Calculated properties

compound, symmetry, theory, atomic volume [Å^3/atom]
C8H16Mn3N6O16, P-1, r²SCAN+U+rVV10, 9.7